Calculated properties

Task: estimate the DFT (r2SCAN) result for a (10-11) slab of Mo$_{2}$Ru$_{5}$ in No. 166 (thickness t = 9.3 Å).
Answer: average nearest-neighbor distance ⟨d$_{NN}$⟩ 2.548 Å, vertical distance between the film's topmost and bottommost nuclei 8.707 Å and minimum nearest-neighbour distance 2.434 Å

Task: estimate the DFT (r2SCAN) result for CuPtAl$_{2}$ in No. 47 (cell parameters taken from IrPtAl$_{2}$).
Answer: average nearest-neighbor distance ⟨d$_{NN}$⟩ 2.629 Å and average nearest-neighbor distance at the 12-coordinate Cu site 2.712 Å

Task: estimate the DFT (r2SCAN) result for a (001) slab of Sc$_{3}$Te$_{4}$ in No. 12 (thickness t = 18.8 Å).
Answer: average nearest-neighbor distance ⟨d$_{NN}$⟩ 2.840 Å, vertical distance between the film's topmost and bottommost nuclei 18.48 Å and minimum nearest-neighbour distance 2.660 Å

Q: What does DFT (r2SCAN) give for ScGaO3 in C2/m (remark: doubtful)?
A: The average nearest-neighbor distance ⟨d$_{NN}$⟩ is 1.905 Å, the cell length c is 6.890 Å and the average nearest-neighbor distance at the 6-coordinate Ga site is 2.113 Å.

Q: What does DFT (r2SCAN) give for a (10-10) slab of Hf$_{2}$AlN MAX phase (thickness t = 13.7 Å)?
A: The average nearest-neighbor distance ⟨d$_{NN}$⟩ is 2.375 Å, the vertical distance between the film's topmost and bottommost nuclei is 12.34 Å and the minimum nearest-neighbour distance is 2.179 Å.

Task: estimate the DFT (r2SCAN) result for Y$_{6}$MoO$_{12}$ in No. 148 ([11-20], [1-100] shear strain component = +1.5%).
Answer: average nearest-neighbor distance ⟨d$_{NN}$⟩ 2.092 Å, minimum distance from O to its nearest neighbors 1.930 Å and longest O bond length in the first coordination shell 2.289 Å

Task: estimate the DFT (r2SCAN) result for a (101) slab of Nb$_{2}$Cu in No. 140 (thickness t = 5.7 Å).
Answer: average nearest-neighbor distance ⟨d$_{NN}$⟩ 2.550 Å, vertical distance between the film's topmost and bottommost nuclei 4.047 Å and minimum nearest-neighbour distance 2.488 Å

Q: What does DFT-PBEsol give for GdYO4 in Cm (on the lattice of LuYO4)?
A: The average nearest-neighbor distance ⟨d$_{NN}$⟩ is 1.970 Å and the average nearest-neighbor distance at the 7-coordinate Gd site is 2.306 Å.

Task: estimate the DFT (r2SCAN) result for a (100) slab of Sr$_{2}$NiO$_{3}$Cl in No. 129 (thickness t = 3.8 Å).
Answer: average nearest-neighbor distance ⟨d$_{NN}$⟩ 2.190 Å, vertical distance between the film's topmost and bottommost nuclei 3.132 Å and minimum nearest-neighbour distance 1.840 Å

Q: What does DFT (r2SCAN) give for Sc2Hg3Sb4 in P-43m (+3.6% uniaxial strain along [110], other dimensions held)?
A: The average nearest-neighbor distance ⟨d$_{NN}$⟩ is 2.882 Å, the minimum distance from Sc to its nearest neighbors is 2.884 Å and the longest Sc bond length in the first coordination shell is 2.904 Å.

Q: What does DFT (r2SCAN) give for the (100) surface of Mg5Sb in Cmmm (4.4 Å film)?
A: The average nearest-neighbor distance ⟨d$_{NN}$⟩ is 3.102 Å, the vertical distance between the film's topmost and bottommost nuclei is 2.934 Å and the minimum nearest-neighbour distance is 3.091 Å.

Q: What does DFT (r2SCAN) give for BaNa$_{2}$Mg in No. 225 (cell parameters taken from BaCa$_{2}$Mg)?
A: The average nearest-neighbor distance ⟨d$_{NN}$⟩ is 3.693 Å and the average nearest-neighbor distance at the 8-coordinate Na site is 3.693 Å.

Q: What does hybrid DFT (HSE06) give for the (100) surface of B5N4P in I-4 (6.0 Å film)?
A: The average nearest-neighbor distance ⟨d$_{NN}$⟩ is 1.511 Å, the vertical distance between the film's topmost and bottommost nuclei is 5.205 Å and the minimum nearest-neighbour distance is 1.376 Å.

Q: What does DFT (r2SCAN) give for LaInTe2 in R3m (+2% uniaxial strain along [11-20], other dimensions held)?
A: The average nearest-neighbor distance ⟨d$_{NN}$⟩ is 3.281 Å, the minimum distance from Te to its nearest neighbors is 3.218 Å and the longest Te bond length in the first coordination shell is 3.658 Å.

Task: estimate the DFT (r2SCAN) result for In$_{2}$GaN$_{2}$As in No. 156 ([1-100], [11-20] shear strain component = +4.5%).
Answer: average nearest-neighbor distance ⟨d$_{NN}$⟩ 2.130 Å, minimum distance from In to its nearest neighbors 2.168 Å and longest In bond length in the first coordination shell 2.242 Å

Task: estimate the DFT (r2SCAN) result for hcp aluminum in No. 194 ([0001], [11-20] shear strain component = +3.6%).
Answer: average nearest-neighbor distance ⟨d$_{NN}$⟩ 2.792 Å, minimum distance from Al to its nearest neighbors 2.792 Å and longest Al bond length in the first coordination shell 2.875 Å